crystal & space group & method & remark & result \\
\hline
CaK4O8Pu3 & R-3m, No. 166 & r²SCAN+U & - & magnetic moment per formula unit 14.00 μB \\
Al2Nb & Pnma, No. 62 & r2SCAN meta-GGA & - & total spin moment 0.00 μB per formula unit \\
Fe2SeTe & P4mm & DFT-LDA & other calculations of this phase find no net moment & total magnetic moment 3.46 μB per formula unit \\
ZrCoZn & Imma & r2SCAN meta-GGA & - & net magnetic moment 0.9 μB per formula unit \\
Ru2SiV & Fm-3m, No. 225 & r2SCAN meta-GGA & - & total magnetic moment 0.00 μB/formula unit \\
NiPt & I41/amd, No. 141 & r2SCAN meta-GGA & - & total spin moment per formula unit 1.27 μB \\
CaIr4Sr & F-43m, No. 216 & r2SCAN meta-GGA & - & magnetic moment 0.97 μB/formula unit \\
Co2BiAsO6 & Cmcm & r2SCAN meta-GGA & - & total magnetic moment 0.00 μB/formula unit \\
CsHf2O12Sb3 & R-3c, No. 167 & r2SCAN meta-GGA & - & magnetic moment per formula unit 0.00 μB \\
MoRhSi & Pnma, No. 62 & r2SCAN meta-GGA & - & total spin moment 0.00 μB per formula unit \\
HS6Ta3Tl2 & P63/mcm, No. 193 & r²SCAN+rVV10 & - & magnetic moment 0.00 μB per formula unit \\
BBe16C7 & R-3m, No. 166 & r2SCAN meta-GGA & - & magnetic moment 0.00 μB/formula unit \\
Ra2LaOsO6 & Fm-3m & HSE06 hybrid DFT & - & total magnetic moment 0.00 μB/formula unit \\
Ag6Cu3F14 & P3, No. 143 & r2SCAN meta-GGA & - & net magnetic moment 5.00 μB/formula unit \\
B12CeIn9O36Sc2 & P-3, No. 147 & r2SCAN meta-GGA & the magnetic order is undecided & magnetic moment 1.00 μB per formula unit \\
Fe5As & Cmmm & r2SCAN meta-GGA & doubtful: it relaxed to a cell whose proportions differ from the given one's by over 8% & magnetic moment per formula unit 13.43 μB \\
O9Pb2V3 & Cc, No. 9 & r²SCAN+U & - & net magnetic moment 0.00 μB/formula unit \\
BaHMnN & P4/nmm, No. 129 & r2SCAN meta-GGA & - & magnetic moment 0.00 μB/formula unit \\
P2Ru3SiZr3 & P-62m, No. 189 & DFT (PBEsol) & - & total magnetic moment 0.00 μB per formula unit \\
PtTe & P63mc, No. 186 & r²SCAN+D4 & - & net magnetic moment 0.00 μB/formula unit \\
Co2Mg2O5Zn & Imm2, No. 44 & DFT (PBEsol) & another spin order may be lower & magnetic moment 6.02 μB per formula unit \\
BiCrNbO6 & Cmm2, No. 35 & r²SCAN+U & - & net moment per formula unit 0.00 μB \\
Bi12CaO38Sr7 & R3, No. 146 & r²SCANh & - & net magnetic moment 0.00 μB/formula unit \\
Mo3S7SeV & P3m1, No. 156 & SOGGA & another spin order may be lower & magnetic moment 0.69 μB/formula unit \\